DFT results

Crystal, Symmetry, System, Method, Remark, Result
tetragonal WO3, "P-42_1m, no. 113", Cu(i), r²SCAN with HSE06 band edges, "The perfect crystal gains by a distortion that a defect or a carrier set off in another calculation, so it is probably unstable at 0 K, and these numbers are for the undistorted form", (2+/+) defect level above the top of the valence band 2.00 eV; donor ionization energy (+/0) 0.01 eV
Ca3Ga2N4, C2/c, interstitial H, DD-RSH-CAM, -, (+/-) defect level above the top of the valence band 2.45 eV; (+/-) defect level below the bottom of the conduction band 1.09 eV
4H-SiC, P63mc, interstitial C next to interstitial F, HSE06, the host may rearrange around C_i–F_i(+3); the host may rearrange around C_i–F_i(+1), (3+/+) defect level above the top of the valence band 0.66 eV; (3+/+) defect level below the bottom of the conduction band 2.48 eV
trigonal BaSb2O6, "P-31m, no. 162", Si(Sb), HSE06, -, acceptor ionization energy (0/-) 1.71 eV; (0/-) defect level below the bottom of the conduction band 3.12 eV